formula  space group  case  functional  electronic heat capacity coefficient γ [mJ/(mol K²)]
Mo2WVSe5Te3  Pm  at 6 GPa  PBEsol+DMFT  12.02